Simulation summary

r²SCAN predicts that a ScV electrode on a-Al2O3 (remark: a learned potential made the glass; this method failed a lab check: effective work function on HfO₂) has an effective work function of 3.38 eV.
r²SCAN predicts that TiW on amorphous HfO2 (remark: a learned potential made the glass; this method failed a lab check: effective work function on HfO₂) has an effective work function of 3.648 eV.
r²SCAN gives crystalline MoOs on amorphous Al2O3 with 2 O/nm² between them (remark: a learned potential made the glass; this method failed its lab check) an effective work function of 4.558 eV.
r²SCAN gives crystalline VYN2 on amorphous HfSiO4 with 2 O/nm² between them (remark: a learned potential made the glass; this method failed its lab check) an effective work function of 3.681 eV.